{"compound": "Sn3Pt3LaBa2", "space_group": "#155", "method": "MS-PBEl", "mean density of states in a window of roughly ±0.4 eV centred on EF [states/eV per atom]": 0.696}
{"compound": "MoNbSi", "space_group": "#157", "system": "antimony incorporated on the silicon sublattice (Sb(Si)) (9-fold site), 1 out of 9", "method": "r2SCAN", "mean density of states in a window of roughly ±0.4 eV centred on EF [states/eV per atom]": 0.372}
{"compound": "SnCo4U", "space_group": "#216", "method": "HISS", "mean density of states in a window of roughly ±0.4 eV centred on EF [states/eV per atom]": 0.441}
{"compound": "Cu3Ta", "space_group": "#123", "system": "silver incorporated on the copper sublattice (Ag(Cu)) (13-fold site), 1 out of 24", "method": "r2SCAN", "mean density of states in a window of roughly ±0.4 eV centred on EF [states/eV per atom]": 0.570}
{"compound": "Fe2P-type Pt2Ge", "space_group": "#189", "system": "magnesium incorporated on the germanium sublattice (Mg(Ge)) (site 1 of 2), 11.1% Mg doping", "method": "r2SCAN", "mean density of states in a window of roughly ±0.4 eV centred on EF [states/eV per atom]": 0.304}
{"compound": "WNb4Ge3", "space_group": "#15", "system": "neutral vacancy on the tungsten sublattice (V(W)), calculated in a cell of 32 atoms", "method": "r2SCAN", "mean density of states in a window of roughly ±0.4 eV centred on EF [states/eV per atom]": 0.565}
{"compound": "BaAgS2", "space_group": "P4/mmm", "method": "HSE06", "mean density of states in a window of roughly ±0.4 eV centred on EF [states/eV per atom]": 0.222, "highest zone-center phonon frequency of the computed cell [cm⁻¹]": 293.8}
{"compound": "CaRhGa3", "space_group": "I4mm", "system": "neutral Ga vacancy (8-fold site), 25-atom cell", "method": "rMS-RPBEl", "mean density of states in a window of roughly ±0.4 eV centred on EF [states/eV per atom]": 0.506}